DFT results

LDA run on intermetallic Ni2AgCuIn2 (space group P3m1) finished: N(E) within ~0.2 eV of E_F = 0.457 states/eV per atom
r²SCAN+SOC run on (110) intermetallic PtAg surface (space group P4/nmm), 3.9 Å slab (remark: doubtful) finished: N(E) within ~0.2 eV of E_F = 0.966 states/eV per atom
PBEsol run on NbV4Rh (space group F-43m), -3% uniaxial strain along [001] finished: N(E) within ~0.2 eV of E_F = 1.261 states/eV per atom, E_strain = 7.448 meV per atom, uniaxial normal stress (compression negative) = -5.573 GPa
HSEsol run on Y2TiIn2 (space group Immm) finished: N(E) within ~0.2 eV of E_F = 0.301 states/eV per atom, spin polarisation of the electronic states near the Fermi level = 16.96 %, largest atomic spin magnetic moment = 1.444 μ_B
GFN1-xTB (tight binding) run on NbPtS3Se (space group P3m1) (remark: doubtful: it relaxed to a cell whose proportions differ from the given one's by over 8%) finished: N(E) within ~0.2 eV of E_F = 1.172 states/eV per atom
PBEsol+SOC run on intermetallic ScIrRh2 (space group P4/mmm) finished: N(E) within ~0.2 eV of E_F = 0.980 states/eV per atom
PBEsol run on (010) SnMnSb2O8 surface (space group Cmmm), 3.4 Å slab (remark: not the ground state) finished: N(E) within ~0.2 eV of E_F = 0.111 states/eV per atom, spin polarisation of the electronic states near the Fermi level = -8.67 %, largest atomic spin magnetic moment = 3.026 μ_B
PBEsol run on intermetallic Ti2WAl2 (space group C2/m) finished: N(E) within ~0.2 eV of E_F = 0.697 states/eV per atom, G_VRH = 72.53 GPa, VRH Young's modulus = 186.4 GPa, ν_H = 0.285, longitudinal sound velocity v_l (polycrystalline) = 5.840 km/s, aggregate shear-wave velocity V_S = 3.204 km/s
HISS run on FeRhCoSi (space group F-43m) finished: N(E) within ~0.2 eV of E_F = 0.113 states/eV per atom, spin polarisation of the electronic states near the Fermi level = 99.59 %, largest atomic spin magnetic moment = 3.593 μ_B
vdW-DF-C09 run on WMo5N3 (space group P3m1), +2% biaxial strain in the (0001) plane finished: N(E) within ~0.2 eV of E_F = 0.608 states/eV per atom
rev-vdW-DF2 run on IrO2 (space group P42/mnm), -3.6% biaxial strain in the (110) plane finished: N(E) within ~0.2 eV of E_F = 0.449 states/eV per atom
PBEsol run on intermetallic La5Ag4Sn (space group P4/mmm), using the La5Ag4Al cell parameters finished: N(E) within ~0.2 eV of E_F = 1.062 states/eV per atom
TASK run on intermetallic Ti4RhCo3 (space group P4/mmm) finished: N(E) within ~0.2 eV of E_F = 0.718 states/eV per atom, spin polarisation of the electronic states near the Fermi level = 50.71 %, largest atomic spin magnetic moment = 1.524 μ_B
PBEsol run on intermetallic LiZrBi (space group P4/nmm) finished: N(E) within ~0.2 eV of E_F = 0.965 states/eV per atom, single-crystal elastic constant C11 = 33.79 GPa, single-crystal elastic constant C12 = 31.17 GPa, single-crystal elastic constant C13 = 17.99 GPa, single-crystal elastic constant C33 = 78.91 GPa, single-crystal elastic constant C44 = 0.31 GPa
BLYP run on (100) intermetallic Co2PdNi surface (space group I-4m2), 3.6 Å slab finished: N(E) within ~0.2 eV of E_F = 1.419 states/eV per atom, largest atomic spin magnetic moment = 1.933 μ_B
WC run on intermetallic ZrCoZn (space group Imma) finished: N(E) within ~0.2 eV of E_F = 1.095 states/eV per atom
PBEsol run on intermetallic HfAl8 (space group I4/mmm) finished: N(E) within ~0.2 eV of E_F = 0.466 states/eV per atom
LDA (VWN) run on tungsten gallium phosphide (WGaP) (space group C2) finished: N(E) within ~0.2 eV of E_F = 0.291 states/eV per atom
HSE06 run on PtBiSe (space group Pmn21), +2.25% shear strain between [001] and [100] finished: N(E) within ~0.2 eV of E_F = 0.438 states/eV per atom
LDA run on intermetallic Ti2Ni (space group I4/mmm), ε_biax = +1.2% in the (001) plane finished: N(E) within ~0.2 eV of E_F = 0.711 states/eV per atom, mean Fermi velocity ⟨v_F⟩ = 3.605 10⁵ m/s, E_strain = 2.418 meV per atom, mean in-plane stress σ_∥ (positive = tensile) = 2.459 GPa
PBEsol run on intermetallic CoNiCuAl (space group P4mm) finished: N(E) within ~0.2 eV of E_F = 0.908 states/eV per atom, mean Fermi velocity ⟨v_F⟩ = 2.438 10⁵ m/s, spin polarisation of the electronic states near the Fermi level = -54.30 %, largest atomic spin magnetic moment = 1.509 μ_B
HSE06 run on strontium tin zinc antimonide (SrSnZnSb2) (space group Cmc21), using the BaSnZnSb2 cell parameters finished: N(E) within ~0.2 eV of E_F = 0.074 states/eV per atom
SCAN+rVV10 run on intermetallic Nb2MoCo (space group P4/mmm) finished: N(E) within ~0.2 eV of E_F = 0.548 states/eV per atom, mean Fermi velocity ⟨v_F⟩ = 4.267 10⁵ m/s, spin polarisation of the electronic states near the Fermi level = 47.73 %, largest atomic spin magnetic moment = 1.585 μ_B
v2-sregTM run on copper tin antimonide (CuSn2Sb) (space group R-3m) finished: N(E) within ~0.2 eV of E_F = 0.473 states/eV per atom, mean Fermi velocity ⟨v_F⟩ = 9.509 10⁵ m/s
PBEsol run on barium ruthenium phosphide (BaRuP) (space group P4/nmm) finished: N(E) within ~0.2 eV of E_F = 0.666 states/eV per atom, G_VRH = 21.65 GPa, VRH Young's modulus = 54.40 GPa, single-crystal elastic constant C11 = 130.0 GPa, single-crystal elastic constant C12 = 37.54 GPa, single-crystal elastic constant C13 = 12.62 GPa
LDA (VWN) run on titanium aluminum nitride (TiAl3N4) (space group Pm-3m), using the Al3InN4 cell parameters finished: N(E) within ~0.2 eV of E_F = 0.207 states/eV per atom, largest atomic spin magnetic moment = 0.000 μ_B
LDA run on LuAuSi (space group P63/mmc) (remark: doubtful) finished: N(E) within ~0.2 eV of E_F = 0.358 states/eV per atom
rMS-RPBEl run on molybdenum arsenide (MoAs) (space group P-6m2) finished: N(E) within ~0.2 eV of E_F = 0.438 states/eV per atom, mean Fermi velocity ⟨v_F⟩ = 5.587 10⁵ m/s
PBEsol run on Cd4SnSe4Te (space group R3m), ε_biax = +1.6% in the (0001) plane finished: N(E) within ~0.2 eV of E_F = 0.142 states/eV per atom, E_strain = 3.514 meV per atom, mean in-plane stress σ_∥ (positive = tensile) = 1.529 GPa
r²SCAN run on V3SiC (space group Cmcm), (110) surface, 8.6 Å film finished: N(E) within ~0.2 eV of E_F = 0.693 states/eV per atom
rSCAN run on IrSn2 (space group I4/mcm) finished: N(E) within ~0.2 eV of E_F = 0.329 states/eV per atom
r²SCAN run on intermetallic Co2Al3Ni3 (space group Pm), using the Co2Pd3Ni3 cell parameters finished: N(E) within ~0.2 eV of E_F = 0.514 states/eV per atom, spin polarisation of the electronic states near the Fermi level = -34.94 %, largest atomic spin magnetic moment = 1.733 μ_B